Calculated properties

Compound	Symmetry	Functional	Result
trigonal Hf6NO2	P-31m	r²SCAN	unit cell volume 138.2 Å³; number of formula units Z 1
trigonal Ge2Na2O7Sn2	P-3	r²SCAN	unit cell volume 194.5 Å³; number of formula units Z 1
monoclinic O9Sc2Ti4	Cc	r2SCAN+U	cell volume (Z = 4) 667.8 Å³; volume per atom 11.13 Å³
Sn5SiGe6	P31m	GGA-PBEsol	conventional cell volume 325.7 Å³; number of formula units Z 1
VO2	C2/m	MACE-MPA-0 (machine-learned potential)	unit cell volume 197.6 Å³; number of formula units Z 6
monoclinic Hf3N7V4	C2/m	GGA-PBEsol	cell volume V 279.1 Å³; number of atoms in the cell 28
rock-salt GeSe	Fm-3m	GGA-PBEsol	cell volume 172.1 Å³; number of atoms in the cell 8
trigonal Ge2LaPt2Ti	P-3m1	GGA-PBEsol	conventional cell volume (6 atoms) 112.1 Å³
SrCaMn2Bi2H2	P3m1	HSE	volume of the unit cell 184.2 Å³; number of atoms in the cell 8
RhIn2	Fm-3m	HSE	volume of the conventional unit cell 252.0 Å³; number of atoms in the cell 12; volume per atom 21.00 Å³
orthorhombic ClCr2F5	Pmn21	r2SCAN+U	cell volume V 210.2 Å³; number of atoms in the cell 16; volume per atom 13.14 Å³
monoclinic ordered Ge0.25Si0.75	C2/m	GFN1-xTB (tight binding)	unit cell volume 360.5 Å³; number of atoms in the cell 16; volume per atom 22.53 Å³
monoclinic Si11Sn	Cm	GFN1-xTB (tight binding)	cell volume (Z = 2) 593.3 Å³
monoclinic AsHgSbSn3	P21/m	MACE-MPA-0 (machine-learned potential)	conventional cell volume (Z = 2) 334.8 Å³
BaSrPb2S4	P2/m	PET-MAD-S 1.6 (machine-learned potential)	cell volume V (8 atoms) 228.7 Å³
rhombohedral H3LiMg	R3c	r²SCAN	conventional cell volume (hexagonal axes) 280.8 Å³; number of atoms in the cell 30